Crystal, Space group, Case, Functional, net moment change per monovacancy (ΔM_vac) [Bohr magnetons]
LiTlAgInS4, I-4, neutral Ag vacancy, r2SCAN+rVV10, 0.00